Computed values

RuNi3Si8 in Cmmm
functional: GFN1-xTB (tight binding)
volume of the unit cell: 364.7 Å³
number of formula units Z: 2

WMoCuPt in Pmmm
functional: LDA
volume of the unit cell (4 atoms): 55.84 Å³

Tl2Ba2Se3 in R-3m
functional: r2SCAN+rVV10
volume of the unit cell (hexagonal axes): 736.7 Å³
number of formula units Z: 3
volume per atom: 35.08 Å³

Al3As2Sb in P3m1
functional: PBE
remark: doubtful
volume of the unit cell (6 atoms): 154.2 Å³

MgNiS4 in P21/c
functional: r2SCAN
volume of the unit cell: 205.7 Å³
number of formula units Z: 2
volume per atom: 17.14 Å³

Sr3OS2 in P-3m1
functional: LDA
volume of the unit cell: 134.0 Å³
number of atoms in the cell: 6

TiTeF8 in P21
functional: r2SCAN+rVV10
volume of the unit cell (Z = 2): 283.0 Å³

Hg3SeTe2 in Imm2
functional: PET-OMAD-S (machine-learned potential)
volume of the unit cell: 391.5 Å³
number of formula units Z: 2